First-principles data

Mn2CoCu3Ni2 (Fmmm) by BEEF-vdW → ΔH$_{f}$ 0.0 eV/atom
Lu2ZnO4 (C2/m), electrons by HSE06+SOC → Seebeck coefficient α for a doping density of 1e+18/cm³ at 600 K -492 μV K⁻¹, Seebeck coefficient α for a doping density of 1e+19/cm³ at 600 K -297 μV K⁻¹, Seebeck coefficient α for a doping density of 1e+20/cm³ at 600 K -124 μV K⁻¹
RbPSSe$_{2}$ (Immm) by PBEsol (remark: doubtful) → direction-averaged optical dielectric constant 5.170, long-wavelength index of refraction (isotropic average) 2.274
MgSiN$_{2}$(100)–Zn(0001) interface by r2SCAN+rVV10 with HSE06 band edges → Schottky barrier height for electrons 3.17 eV
Ru4Al3In9 (P1), +2.4% biaxial strain in the (001) plane by r2SCAN → lowest optical phonon frequency at Γ (imaginary shown as negative) 47.83 cm^-1
Zr$_{3}$HfI$_{8}$ (R3m) by rVV10 → harmonic average of the effective mass of holes over crystal directions 0.567 m_0, shear modulus (VRH average) 18.56 GPa, aggregate Young's modulus Y (VRH) 46.60 GPa, elastic tensor component C$_{11}$ 86.68 GPa, elastic tensor component C$_{12}$ 17.88 GPa
strontium aluminate (Ama2), holes by HSE06+SOC → peak thermoelectric power factor per relaxation time at 300 K 15 ×10¹⁰ W/(m K² s), peak thermoelectric power factor per relaxation time at 600 K 23 ×10¹⁰ W/(m K² s), peak thermoelectric power factor per relaxation time at 900 K 25 ×10¹⁰ W/(m K² s)
In$_{4}$Ca$_{5}$Sb$_{5}$ (P4nc) by r2SCAN+rVV10 → ρλ along the worst axis 53.1 ×10⁻¹⁶ Ω m²
CuPt$_{4}$La$_{2}$Si$_{3}$ (P$\bar{4}$m2) by r2SCAN → electronic DOS at the Fermi energy 0.39 per eV per atom
chalcopyrite CdGeAs2 (I-42d) by HSE06 → calculated band gap 0.4 eV; vs experimental value: band gap 0.53 eV
Al$_{5}$Ag$_{5}$Sr$_{2}$ (Amm2) by r2SCAN → absorption cross section per particle volume (C$_{abs}$/V) for a small sphere immersed in water, 400 to 700 nm 15 μm²/μm³, absorption cross section per particle volume (C$_{abs}$/V) for a small sphere immersed in water, 700 to 1350 nm 5.3 μm²/μm³
SnCaGe (P3m1) by r2SCAN → EFG V$_{zz}$ (Ge) -2.87 ×10²¹ V/m², Ge quadrupolar asymmetry parameter η$_{Q}$ 0.00, size of the Ge NMR quadrupolar coupling C$_{Q}$ 13.6 MHz, highest Ge NQR frequency 2.26 MHz
(11$\bar{2}$0) Zn$_{2}$Hg$_{2}$SeTe$_{3}$ surface (P3m1), 10.9 Å thick layer by HSE06 → calculated lowest direct bandgap 1.541 eV
magnesium boron nitride (P4/mmm), at 16 GPa by PET-MAD-S 1.6 (machine-learned potential) (remark: without LO-TO splitting) → maximum zone-center phonon frequency (no LO-TO splitting) 1869 cm^-1
SnGeSe$_{2}$ (Pmc2$_{1}$) by r2SCAN+rVV10 and r2SCAN → highest longitudinal piezoelectric constant e 0.85 C m⁻², piezoelectric coefficient d$_{33}$ maximized over crystal orientation 14.3 pC/N, highest piezoelectric d constant for shear deformation 9.7 pC/N, magnitude of the piezoelectric charge constant under hydrostatic pressure 19.1 pC/N, longitudinal g$_{max}$ 52.4 mV m/N, square of the maximum thickness-mode electromechanical coupling factor 4.8 %
Y3FeSb (Pm-3m) by OFR2 → electronic density of states near the Fermi level (within about 0.2 eV) 1.038 states/eV per atom